First-principles data

| compound | space group | theory | result |
|---|---|---|---|
| rock-salt ClNa | Fm3̄m | r2SCAN0 | volume of the conventional unit cell 175.4 Å³; number of atoms in the cell 8 |
| FNbO₃Sn | P2₁/c | HSE06 | cell volume V 344.4 Å³; number of atoms in the cell 24; volume per atom 14.35 Å³ |